DFT results

monoclinic La2SiO5
functional: r2SCAN, quasi-harmonic to first order, at constant pressure, with the electrons' part, if any
r2SCAN-calculated heat capacity Cp at 300 K: 150.4 J/(mol K)